| compound | space group | functional | result |
|---|---|---|---|
| GeSiSn | P-3m1 | AM05 | volume of the conventional unit cell 154.1 Å³; number of formula units Z 2 |
| O<sub>6</sub>Pd<sub>2</sub>Sr | P-31m | DFT (LDA) | volume of the conventional unit cell (Z = 1) 119.0 Å³; volume per atom 13.23 Å³ |
| Cu<sub>7</sub>Fe | I4/mmm | EAM (force field) | volume of the conventional unit cell (16 atoms) 189.8 Å³ |
| Bi<sub>2</sub>LuNa<sub>3</sub>Te<sub>6</sub> | C2/m | r²SCAN+rVV10 | volume of the conventional unit cell (Z = 2) 758.2 Å³; volume per atom 31.59 Å³ |
| GaAlN2 | P3m1 | DFT (LDA) | volume of the conventional unit cell 43.59 Å³; number of formula units Z 1; volume per atom 10.90 Å³ |
| Ca<sub>2</sub>GeS<sub>4</sub> | Pnma | r²SCAN+rVV10 | volume of the conventional unit cell 700.8 Å³; number of formula units Z 4 |
| Mg4Au3Sb | I4/mmm | DFT (LDA) | volume of the conventional unit cell 290.7 Å³; number of formula units Z 2; volume per atom 18.17 Å³ |
| N<sub>2</sub>NbTa | Pmma | DFT (r2SCAN) | volume of the conventional unit cell 84.97 Å³; number of formula units Z 2 |
| B<sub>4</sub>Mo<sub>2</sub>Sc | Immm | r²SCAN+rVV10+SOC | volume of the conventional unit cell (Z = 2) 139.2 Å³ |
| fluorite ceria | - | MS-PBEl | volume of the conventional unit cell 161.5 Å³; number of formula units Z 4 |
| chalcopyrite cadmium tin arsenide | - | AM05 | volume of the conventional unit cell (Z = 4) 451.8 Å³; volume per atom 28.24 Å³ |
| Ta4N5 | I4/m | DFT (r2SCAN) | volume of the conventional unit cell (Z = 2) 200.9 Å³; volume per atom 11.16 Å³ |
| CSi<sub>3</sub> | Cmcm | MS2 | volume of the conventional unit cell (Z = 4) 236.8 Å³ |
| Al<sub>3</sub>Cu | R-3m | MACE-MPA-0 (machine-learned potential) | volume of the conventional unit cell (hexagonal axes) 181.1 Å³; number of formula units Z 3 |
| AgCaSe<sub>2</sub> | R3m | DFT (r2SCAN) | volume of the conventional unit cell (hexagonal axes, 72 atoms) 1770 Å³; volume per atom 24.59 Å³ |
| AlAu<sub>3</sub>LaSi | P2/m | DFT-PBE | volume of the conventional unit cell 120.3 Å³; number of formula units Z 1 |